1. alpha-lead(II) oxide: r2SCAN+rVV10 cell volume V (4 atoms) 79.32 Å³, volume per atom 19.83 Å³
2. ZrZnSn2 (P4/mmm): PET-OMat-S (machine-learned potential) cell volume V 86.06 Å³, number of formula units Z 1
3. monoclinic InGa2Al3As6 (Cm): PBEsol cell volume V 567.5 Å³, number of atoms in the cell 24, volume per atom 23.65 Å³
4. rock-salt cesium fluoride (Fm-3m): rev-vdW-DF2 cell volume V 216.2 Å³, number of atoms in the cell 8, volume per atom 27.02 Å³
5. trigonal Pb2GeS3 (P-3m1): PBE cell volume V (Z = 1) 147.4 Å³, volume per atom 24.56 Å³
6. eta-W6Fe6C: r2SCAN cell volume V (104 atoms) 1337 Å³
7. trigonal In4Se3S (P3m1): LDA cell volume V 220.9 Å³, number of formula units Z 1
8. MgCu2-type BaRh2: r2SCAN+SOC cell volume V (24 atoms) 485.8 Å³